{"formula": "ZrTiCS", "sg": "#187", "xc": "r2SCAN meta-GGA", "field gradient Vzz (Zr) [×10²¹ V/m²]": 0.82, "field gradient's asymmetry (Zr)": 0.00, "quadrupole coupling size (Zr) [MHz]": 3.51, "highest NQR line (Zr) [MHz]": 1.05, "field gradient Vzz (Ti) [×10²¹ V/m²]": 0.29, "field gradient's asymmetry (Ti)": 0.00}
{"formula": "MgTeO4", "sg": "#65", "xc": "r2SCAN meta-GGA", "field gradient Vzz (Mg) [×10²¹ V/m²]": 1.70, "field gradient's asymmetry (Mg)": 0.15, "quadrupole coupling size (Mg) [MHz]": 8.17, "highest NQR line (Mg) [MHz]": 2.44, "field gradient Vzz (Te) [×10²¹ V/m²]": -25.0, "field gradient's asymmetry (Te)": 0.36}
{"formula": "Ti4SbN2S", "sg": "P-6m2", "xc": "r2SCAN meta-GGA", "field gradient Vzz (Sb) [×10²¹ V/m²]": -20.0, "field gradient's asymmetry (Sb)": 0.00, "quadrupole coupling size (Sb) [MHz]": 262, "highest NQR line (Sb) [MHz]": 78.6, "field gradient Vzz (N) [×10²¹ V/m²]": -0.25, "field gradient's asymmetry (N)": 0.00}
{"formula": "nickel cobalt gallium oxide (NiCoGaO4)", "sg": "#91", "xc": "r²SCAN+U", "field gradient Vzz (Ni) [×10²¹ V/m²]": -0.29, "field gradient's asymmetry (Ni)": 0.69, "quadrupole coupling size (Ni) [MHz]": 1.12, "highest NQR line (Ni) [MHz]": 0.602, "field gradient Vzz (Co) [×10²¹ V/m²]": -1.47, "field gradient's asymmetry (Co)": 0.01}
{"formula": "CrPt6Ga", "sg": "P4/mmm", "xc": "r2SCAN meta-GGA", "field gradient Vzz (Ga) [×10²¹ V/m²]": -0.21, "field gradient's asymmetry (Ga)": 0.00}
{"formula": "francium potassium molybdenum fluoride (Fr2KMo3F12)", "sg": "#166", "xc": "r²SCAN+U", "field gradient Vzz (Fr) [×10²¹ V/m²]": -6.80, "field gradient's asymmetry (Fr)": 0.00, "field gradient Vzz (K) [×10²¹ V/m²]": 2.80, "field gradient's asymmetry (K)": 0.00, "quadrupole coupling size (K) [MHz]": 4.08, "highest NQR line (K) [MHz]": 2.04}
{"formula": "4H-BaMnO3", "sg": "P63/mmc", "xc": "r²SCAN+U", "field gradient Vzz (Mn) [×10²¹ V/m²]": -0.75, "field gradient's asymmetry (Mn)": 0.00, "quadrupole coupling size (Mn) [MHz]": 6.00, "highest NQR line (Mn) [MHz]": 1.80}
{"formula": "lanthanum platinum gallium germanide (La2Pt4Ga3Ge)", "sg": "#115", "xc": "r2SCAN meta-GGA", "field gradient Vzz (La) [×10²¹ V/m²]": 4.16, "field gradient's asymmetry (La)": 0.31, "quadrupole coupling size (La) [MHz]": 20.7, "highest NQR line (La) [MHz]": 4.40, "field gradient Vzz (Ge) [×10²¹ V/m²]": -4.97, "field gradient's asymmetry (Ge)": 0.00}